Computed values

Task: estimate the r2SCAN result for Ba2Sr2HfZr3O12 [Pc].
Answer: volume of the conventional unit cell 573.6 Å³, number of formula units Z 2 and volume per atom 14.34 Å³

Task: estimate the LDA result for wurtzite CdO [P63mc].
Answer: volume of the unit cell 62.77 Å³ and number of formula units Z 2